## trigonal Mg2NiI6 in P-31m
r²SCAN+U+rVV10 results
shortest Ni–I bond length: 2.80 Å
shortest Mg–I bond length: 2.90 Å

## YScZn4 in F-43m
r²SCAN results
Zn–Zn nearest-neighbor distance: 2.65 Å
shortest Sc–Zn bond length: 3.12 Å
shortest Y–Zn bond length: 3.12 Å

## orthorhombic BaAc2NpN5 in Immm
r²SCAN results
shortest Np–N bond length: 2.12 Å
shortest Ac–N bond length: 2.59 Å
shortest Ba–N bond length: 3.18 Å

## monoclinic Y6BiP2Te3 in C2/m
r²SCAN+rVV10 results
shortest Y–P bond length: 2.76 Å
shortest Y–Bi bond length: 3.02 Å
shortest Y–Te bond length: 3.02 Å